First-principles data

With MACE-MPA-0 (machine-learned potential), we obtain for ordered Ga0.4Al0.6Sb (Cm) a cell volume V of 597.4 Å³ and a number of atoms in the cell of 20.
Calculations on the cesium thallium plutonium chloride CsTlPu2Cl8 (P2/m) with r2SCAN+rVV10 yield a cell volume V (12 atoms) of 406.6 Å³ and a volume per atom of 33.88 Å³.
Calculations on the barium ruthenium boride Ba2Ru3B5 (C2) with DFT (r2SCAN) yield a unit cell volume of 303.6 Å³, a number of atoms in the cell of 20 and a volume per atom of 15.18 Å³.
With MACE-MPA-0 (machine-learned potential), we obtain for TaRhIrAl (Pmmm) a conventional cell volume (Z = 1) of 60.01 Å³.
Calculations on the strontium titanium oxide SrTi3O4 (Ccc2) with r2SCAN+U yield a cell volume (Z = 4) of 418.6 Å³.
With DFT (LDA), we obtain for the tantalum nickel silicide TaNiSi (F-43m) a unit cell volume of 172.7 Å³ and a number of formula units Z of 4.
Calculations on iridarsenite (IrAs2) (P21/c) with PBE+D3 yield a volume of the unit cell of 209.9 Å³ and a number of formula units Z of 4.
Calculations on the strontium vanadium molybdenum oxide SrV2MoO8 (C2/m) with DFT (r2SCAN) yield a unit cell volume of 360.0 Å³ and a number of atoms in the cell of 24.
Calculations on HRbTe2V2 (P4/mmm) with r2SCAN+rVV10 yield a cell volume V (Z = 1) of 139.3 Å³.
Calculations on the niobium nickel tin silicide Nb8Ni2SnSi (P422) with DFT (r2SCAN) yield a unit cell volume (12 atoms) of 202.1 Å³.
Calculations on Cs2PbClBr5 (I4mm) with DFT-PBEsol yield a unit cell volume (Z = 2) of 631.8 Å³.
With DFT-PBEsol, we obtain for F6H3KNa2 (C2/m) a unit cell volume of 322.4 Å³ and a number of atoms in the cell of 24.
Calculations on ordered Hf0.25Zr0.75N (Pm-3m) with r2SCAN+rVV10 yield a unit cell volume (8 atoms) of 94.96 Å³.
Calculations on the scandium gallium nitride Sc5GaN6 (Cm) with DFT-PBEsol yield a volume of the conventional unit cell (Z = 2) of 329.0 Å³.
With r2SCAN+rVV10, we obtain for C13H23BrO (P21) a conventional cell volume of 614.8 Å³ and a number of atoms in the cell of 76.
Calculations on the lead hafnium titanium oxide Pb4Hf3TiO12 (Pc) with DFT (r2SCAN) yield a unit cell volume (40 atoms) of 558.4 Å³.